Simulation summary

Crystal	Space group	Theory	Real part of the relative permittivity at 633 nm	Im(ε) at 633 nm
Zn2ScY	No. 123	r²SCAN	2.6	18
Zn4Nb	No. 74	r²SCAN	3.1	19
Zr4Mg2Sc	No. 65	r²SCAN	-5.6	19
GaNbTa2	No. 123	r²SCAN	0.57	32
Ga10IrLa2	No. 139	r²SCAN	-0.95	30
Al3CoZr2	No. 194	r²SCAN	5.4	22
Al2Au2Sr	No. 139	r²SCAN	-14	10